{"compound": "Pt2NiSi", "space_group": "Fmmm", "method": "DFT (r2SCAN)", "shortest Ni–Si distance [Å]": 2.31, "shortest Pt–Si distance [Å]": 2.45}
{"compound": "bixbyite In2O3", "system": "Zn_In-F_i", "method": "hybrid DFT (HSE06)", "remark": "Zn_In–F_i(0) can rearrange into a lower defect; the host may rearrange around Zn_In–F_i(0); Zn_In–F_i can rearrange into a lower defect; F_i can rearrange into a lower defect", "binding energy of the complex for Zn_In^0 + F_i^0 → (Zn_In–F_i)^0 (positive if bound) [eV]": 0.51}
{"compound": "CoFeN2", "space_group": "I-42d", "method": "DFT (r2SCAN)", "calculated density [g/cm^3]": 5.77, "formation energy with respect to competing phases [meV per atom]": 136, "cohesive energy [eV atom⁻¹]": 4.72, "DOS at EF [per eV per atom]": 0.29}
{"compound": "Tl2CdSnTe4 (100) surface", "space_group": "I-42m", "system": "2 Te termination above Tl2CdSn, from the bulk band edges", "method": "r2SCAN+rVV10", "surface ionization potential (IP) [eV]": 5.3}
{"compound": "Au(O2)F", "space_group": "C2221", "method": "r2SCAN+rVV10", "E_above_hull [meV per atom]": 145, "cohesive energy [eV atom⁻¹]": 2.96, "calculated density [g/cm^3]": 7.65, "formation energy with SOC [eV atom⁻¹]": -0.367}
{"compound": "V2Ru3Ir3", "space_group": "P-6m2", "method": "DFT (r2SCAN)", "electric field gradient Vzz at Ru [×10²¹ V/m²]": -3.09, "absolute value of eQV_zz/h at the ruthenium nucleus [MHz]": 34.4, "Ru NQR frequency ν_NQR (highest line) [MHz]": 10.2}
{"compound": "LaPaO4", "space_group": "R-3m", "method": "DD-r2SCANH with spin-orbit coupling", "minimum direct energy gap less the fundamental gap with the dielectric-dependent hybrid DD-r²SCANH [eV]": 0.21}
{"compound": "WMo3S8", "space_group": "P-6m2", "system": "(0001) surface, ending in S over Mo, S, S, Mo, S, S and W, from the bulk band edges", "method": "hybrid DFT (HSE06)", "surface electron affinity [eV]": 4.2}
{"compound": "K3SrF5", "space_group": "Cm", "method": "DFT (r2SCAN)", "cell volume per atom [Å³ per atom]": 20}
{"compound": "amorphous In50Ge30Si20 oxide", "method": "r2SCAN+rVV10", "remark": "a learned potential made the glass", "minimum thermal conductivity at 300 K (Cahill-Pohl model) [W/m·K]": 0.90, "high-temperature limit of the Cahill-Pohl minimum thermal conductivity [W/m·K]": 0.99, "vL [km/s]": 4.81, "S-wave velocity [km/s]": 2.55}
{"compound": "Ca3Ag", "space_group": "P-6m2", "method": "r2SCAN+D3(BJ)", "formation energy per atom [eV atom⁻¹]": 0.0}
{"compound": "Si3Ge (210) (P-4m2) [diamond structure (310)]/SiSe2 (110) (Ibam) heterostructure", "method": "r2SCAN+rVV10 with HSE06 band edges", "valence band step from the substrate to the film [eV]": 1.76, "conduction band step from the substrate to the film [eV]": -0.07}
{"compound": "BaCuTaSe4 (102) surface", "space_group": "P21/m", "system": "Se (out of 3 Se) termination above Cu, Ta, Ba, Se, 2 Se (out of 3 Se) and 3 Se, from the bulk band edges", "method": "r2SCAN+rVV10", "surface ionization potential (IP) [eV]": 5.0}
{"compound": "Rb3MgH5", "space_group": "I4/mcm", "method": "DFT (r2SCAN)", "optical dielectric constant": 2.71, "vibrational part of the static dielectric constant": 5.69, "index of refraction (n)": 1.65, "birefringence": 0.009, "reflectivity below the band gap": 0.060, "electronic polarizability [Å³ per formula unit]": 16.6}
{"compound": "Ca2SeS", "space_group": "R-3m", "method": "r2SCAN shifted to the HSE06 gap", "threshold energy for direct absorption of 1 per micrometer [eV]": 3.97, "computed onset–gap separation (E_onset − E_gap) [eV]": 0.89, "threshold energy for direct absorption of 10 per micrometer [eV]": 4.16, "direct-transition absorption coefficient α(589 nm) [per μm]": 0.00, "ideal solar cell efficiency for a 0.5 μm thick absorber with direct absorption only [%]": 0.0}
{"compound": "Sc7GaS5", "space_group": "Cmcm", "method": "DFT (r2SCAN)", "remark": "metallic, and in good metals electrons carry most of the heat", "B/G ratio": 1.81, "longitudinal acoustic velocity [km/s]": 6.74, "transverse speed of sound [km/s]": 3.80, "vm [km/s]": 4.23, "Debye temp. [K]": 475, "minimum lattice thermal conductivity [W/m·K]": 1.1}